Simulation summary

[MACE-MPA-0 (machine-learned potential)] RhAl4 in I4/m: elastic constant C44 = 24.21 GPa, highest Γ-point phonon frequency of the simulation cell = 332.5 cm-1, Poisson's ratio (Voigt–Reuss–Hill average) = 0.380, vL (polycrystal) = 6.076 km s⁻¹, speed of sound (shear waves, polycrystal) = 2.678 km s⁻¹, θD from the mean sound velocity = 365.9 K
[Boltzmann equation in PET-MAD, on a structure that the potential relaxed and DFT didn't] CsCuMg2Te3 in P42/mmc, temperature: 300: Tr(κL)/3 at 300 K (BTE, ML interatomic potential) = 0.85 W/mK, phonon thermal conductivity in the direction of highest conductivity at 300 K from Boltzmann transport calculations with an ML potential = 0.91 W/mK, smallest eigenvalue of κ_lat (ML potential, phonon BTE, T = 300 K) = 0.81 W/mK, MLIP-based Boltzmann-transport lattice thermal conductivity anisotropy (highest/lowest direction) at 300 K = 1.13, κL,avg (300 K, isotopically pure, BTE, MLIP) = 0.87 W/mK, average fractional linewidth Γ/ω at T = 300 K from the phonon BTE with an ML potential = 4.80 %
[r2SCAN meta-GGA] PtPd₃Y₄ in Pm: C46 = -0.1 GPa
[r2SCAN meta-GGA] TaHfInO₆ in P3̄1c: root mean square atomic displacement (In, ∥ c, 298 K) = 0.063 Å, r.m.s. amplitude of thermal vibration of In transverse to the c-axis at T = 298 K = 0.065 Å, root mean square atomic displacement (Hf, ∥ c, 298 K) = 0.081 Å, r.m.s. amplitude of thermal vibration of Hf transverse to the c-axis at T = 298 K = 0.059 Å, root mean square atomic displacement (Ta, ∥ c, 298 K) = 0.069 Å, r.m.s. amplitude of thermal vibration of Ta transverse to the c-axis at T = 298 K = 0.057 Å
[r2SCAN+rVV10] BiCdSb in P1: shear modulus = 15.6 GPa, elastic modulus = 42.8 GPa, Poisson's ratio = 0.37, density ρ = 8.82 g/cc, K = 56.7 GPa, universal anisotropy factor AU = 2.4
[optB88-vdW] CsGeSbI6 in P312, at 4 GPa: minimum optical phonon frequency ω_min at the Γ point (imaginary modes negative) = -35.05 cm-1
[r2SCAN+rVV10 with HSE06 band edges] SrBa₂As₄ in Fdd2, C substitutional on As, Wyckoff site 16b, x = 0.08, y = 0, z = 0.01: no. of unpaired electrons for defect charge +1 = 0.00, no. of unpaired electrons for defect charge 0 = 1, no. of unpaired electrons for defect charge -1 = 0.00
[r2SCAN+rVV10] TlI in Cmcm: √⟨u²⟩ per Cartesian component for Tl at 0 K = 0.049 Å, √⟨u²⟩ per Cartesian component for I at 0 K = 0.050 Å
[r2SCAN meta-GGA] La2Rh4CuGa3 in P-4m2: theoretical E_gap = 0.00 eV
[r2SCAN+rVV10] trigonal BaMg₂Bi₂(0001) deposited on half-Heusler NbFeSb(110): work of interfacial separation = 1.51 J m⁻², minimum atom–atom distance between film and substrate = 2.53 Å, interface dipole = -0.729 eV
[r2SCAN meta-GGA] Al₃NiHf₃Si₂ in P6̄2m: DOS(EF) = 0.50 per eV per atom
[r2SCAN meta-GGA] MgBa₂B₂S₆ in C2/m: electron effective mass for density of states calculations = 1.3 mₑ, NC (300 K) = 3.9e+19 cm⁻³, splitting between the lowest and second-lowest conduction bands = 0.79 eV, hole mass = 0.87 mₑ, mdh* = 2.5 mₑ, NV (300 K) = 1e+20 cm⁻³
[HSE06 with spin–orbit coupling] Cs₂Te₅ in Cmcm: ratio of electrical conductivity to relaxation time at 600 K without doping = 0.0019 ×10¹⁸ per Ω m s, ratio of electrical conductivity to relaxation time at 900 K without doping = 0.053 ×10¹⁸ per Ω m s
[r2SCAN meta-GGA] Ga₃Ag₄Ba₂Ge in P4̄m2: shear modulus = 14.6 GPa, elastic modulus = 40.4 GPa, Poisson's ratio = 0.38, density ρ = 6.99 g/cc, K = 55.9 GPa, universal anisotropy factor AU = 1.6
[r2SCAN meta-GGA] Tb4Fe3B6 in C2/m (remark: 4f moments left out): logarithmic derivative of the magnetic moment with respect to volume = 1.49, K = 98.4 GPa
[HSE06 hybrid DFT] CuBi₂SbSe₅ in Cmc2₁: theoretical E_gap = 0.66 eV
[r2SCAN meta-GGA] HfSr₂O₄ in Pbam: principal component of the electric field gradient at the strontium site = -8.72 ×10²¹ V/m², Sr quadrupolar asymmetry parameter ηQ = 0.15, magnitude of the Sr quadrupole coupling constant = 64.3 MHz, highest Sr NQR frequency = 10.7 MHz, principal component of the electric field gradient at the hafnium site = 31.5 ×10²¹ V/m², Hf quadrupolar asymmetry parameter ηQ = 0.94
[DFT-LDA] Cr₃N₂ in R3̄c, neutral C in an interstitial position, 40-atom simulation cell (remark: doubtful: the average over energy may be far from the value at the Fermi level itself, and can even change the other way): mean density of states in a window of roughly ±0.4 eV centred on EF = 0.957 states/eV per atom
[TM] Pd₇Ti in Fm3̄m, neutral Ti-site vacancy, 32-atom simulation cell: mean density of states in a window of roughly ±0.4 eV centred on EF = 1.134 states/eV per atom
[DFT (PBEsol)] In2AlGa3Sb6 in P1: minimum optical phonon frequency ω_min at the Γ point (imaginary modes negative) = 37.26 cm-1
[HSE06 hybrid DFT] HgMgS₂ in R3̄m: theoretical min. direct gap = 2.974 eV
[r2SCAN meta-GGA] CrB-type YGe in Cmcm, dilute Sc solute (remark: it replaces Y; with a chemical potential of -1.74 eV for the replaced atom): enthalpy of solution from the pure element = -1.38 eV
[DFT (PBEsol)] Al₄NbTi in F4̄3m, keeping the LuNbAl₄ lattice: minimum optical phonon frequency ω_min at the Γ point (imaginary modes negative) = 88.35 cm-1
[r2SCAN+DMFT at 600 K with a fixed double counting, paramagnetic] V₂Ta₂C₃ in C2/m: gap in the paramagnetic DMFT spectral function = 0.0 eV, DMFT mass enhancement = 1.16, Sommerfeld coefficient γ per formula unit from DMFT = 9.3 mJ/(mol K²), largest instantaneous local magnetic moment along one axis from DMFT = 1.74 μB, maximum persistent local magnetic moment along one axis in the paramagnetic state (DMFT) = 0.13 μB
[r2SCAN meta-GGA] HfIn₂F₆ in C2/m: r2SCAN Eg w/o SOC = 2.73 eV
[DFT (PBEsol)] MnGaGe in P4/nmm, +3.6% biaxial strain in the (001) plane, other dimensions held (remark: doubtful): spin polarisation near the Fermi level = -18.66 %, largest local magnetic moment (spin contribution) = 2.118 μB, magnetocrystalline anisotropy per atom (positive favours an easy axis over an easy plane) = 0.011 meV atom⁻¹, magnetocrystalline anisotropy energy per unit volume (positive values favor an easy axis) = 0.111 MJ/m³, ⟨σ∥⟩ (tension positive) = 8.032 GPa; vs expt.: unstrained MnGaGe (Cu2Sb type, P4/nmm): ordered moment = 1.66 μB (for Mn, M(I) site)
[r2SCAN meta-GGA] Al₃LaSrO₇ in Cmm2, T/K = 600: 50% quantile of the κL-weighted phonon frequency distribution for a 100 nm grain size = 66 cm-1, 90% quantile of the κL-weighted phonon frequency distribution for a 100 nm grain size = 442 cm-1
[r2SCAN meta-GGA] SnRhMgSc in F4̄3m: bulk modulus K = 113 GPa
[r2SCAN meta-GGA] Mn2RhAuN in P4/mmm: interband part of Im ε(ω) at a photon energy of 0.5 eV = 24, interband part of Im ε(ω) at a photon energy of 0.75 eV = 18, interband part of Im ε(ω) at a photon energy of 1 eV = 25, interband part of Im ε(ω) at a photon energy of 1.25 eV = 24, interband part of Im ε(ω) at a photon energy of 1.5 eV = 28, interband part of Im ε(ω) at a photon energy of 2 eV = 19
[r2SCAN meta-GGA] Sr₃P₄ in Fdd2: density ρ = 3.51 g/cc, energy relative to competing phases = -16 meV atom⁻¹, atomization energy per atom = 3.85 eV per atom
[HSE06 hybrid DFT] Al(SeH)Se in Pma2: theoretical direct band gap = 3.83 eV, theoretical SOC-corrected band gap = 3.73 eV
[r2SCAN meta-GGA] Sr₆Ge₅N₂ in Pmmn: √⟨u²⟩ per Cartesian component for Sr at 298 K = 0.094 Å, √⟨u²⟩ per Cartesian component for Ge at 298 K = 0.097 Å, √⟨u²⟩ per Cartesian component for N at 298 K = 0.102 Å